Simulation summary

Calculations on 237Np Mössbauer spectroscopy of PuNp2U3N6 in C2/m with r2SCAN yield a δ(Np) relative to NpAl2 of 2 mm/s. Calculations on the 237Np Mössbauer spectrum of AcNpO4 in C2/c with r2SCAN yield a δ(Np) relative to NpAl2 of -28 mm/s. With r2SCAN, we obtain for 237Np Mössbauer spectroscopy of Np2AcLiN4 in Cmcm a δ(Np) relative to NpAl2 of -12 mm/s. With r2SCAN, we obtain for 237Np Mössbauer spectroscopy of NpLuPO in Pmc21 a δ(Np) relative to NpAl2 of 16 mm/s.